DFT results

| crystal | space group | system | method | result |
|---|---|---|---|---|
| EuZn(OH)4·H2O | P-1 | - | r2SCAN meta-GGA | average volume per atom 10 Å³ per atom |
| C18H42B20 | P-1 | - | r2SCAN+rVV10 shifted to the HSE06 gap | E_onset (direct absorption, α = 1/μm) 5.73 eV; calculated optical absorption onset relative to E_g 0.01 eV; E_onset (direct absorption, α = 10/μm) 5.73 eV; optical absorption coefficient for vertical transitions at a wavelength of 589 nm 0.00 per μm; ideal solar conversion efficiency of a 0.5 micron thick PV cell without phonon-assisted absorption 0.0 % |
| ordered Zr1.5Ti1.5CN2 | Pmm2 | Hf atom occupying a Zr lattice site (next to 6 N), 8.33% Hf substitution | r2SCAN meta-GGA | unit cell dimension a 3.151 Å; b 4.472 Å; c-axis length 9.471 Å; ⟨d_NN⟩ (dopant site, 6-fold coordination) 2.209 Å; relative change in volume per atom -0.245 % |
| Ca2Pd5Si3 | Ibam | - | r2SCAN meta-GGA | shortest Pd–Si bond length 2.35 Å; shortest Ca–Pd bond length 3.09 Å |
| FeLiO6Pb2 | I4/m | - | rMS-RPBEl | density of states within about 0.2 eV of the Fermi energy 0.312 states/eV per atom; spin polarization near the Fermi level -7.11 %; maximum site-projected spin moment 1.917 μB |
| Al3C3Nb4Zr2 | C2/c | - | r2SCAN meta-GGA | bulk modulus 166 GPa |
| C14H4O12 | P-1 | - | GW (G0W0 from r2SCAN) | calculated min. direct gap 4.702 eV |
| CrGeMnO6 | P42nm | for T = 600 K | r2SCAN+U | κ_L,a 10 W m⁻¹ K⁻¹; LTC along the b-axis 10 W m⁻¹ K⁻¹; lattice part of the thermal conductivity along c 12 W m⁻¹ K⁻¹ |
| ordered AgSn0.5Ge0.5S2 | Pmn21 | Ag-site vacancy | r2SCAN with HSE06 band edges | charge-state transition level (0/-) referenced to the VBM 0.03 eV; charge-state transition level (0/-) under the CBM 2.16 eV |
| Si(111) contacted by MoSi2, with interfacial Ag | - | - | r2SCAN meta-GGA | γ_int 1.76 J/m² |
| C2SiTa3 | P63/mmc | - | r2SCAN meta-GGA | Ta-5d N(E_F) per eV per Ta atom 0.63; Si-3p N(E_F) per eV per Si atom 0.46; C-2p N(E_F) per eV per C atom 0.16 |
| Cr2GeMnS6 | R3 | - | r2SCAN meta-GGA | effective DOS N_v (T = 300 K) 5.3e+19 per cm³; E(VB) − E(VB−1) in the spin channel of the valence-band maximum 0.00 eV; splitting between the highest spin-up and highest spin-down valence states 0.74 eV |
| La3NiPt3 | Imm2 | - | r2SCAN meta-GGA | CIE 1976 lightness 74; CIELAB a* 2; b* -1; chroma C* 3 |
| ClCsF | I4/mmm | (1 1 0)-oriented surface, 12.0 Å slab | DFT-LDA | valence band maximum below the vacuum level 6.2 eV |
| AuSbSn2 | R-3m | (10-10)-oriented surface, 3.6 Å slab | DFT (PBEsol) | density of states within about 0.2 eV of the Fermi energy 0.408 states/eV per atom |
| Sr2CmSbO6 | P21/c | - | r2SCAN meta-GGA | occupation number n_6d per Cm atom 1.3; centre of the filled Cm 6d band with respect to the valence band maximum -3.41 eV; occupation number n_5f per Cm atom 7.1; centre of the filled Cm 5f band with respect to the valence band maximum -0.92 eV; antimony 5s occupation number per atom 0.7; normalized first moment of the occupied Sb 5s projected density of states about the VBM -8.27 eV |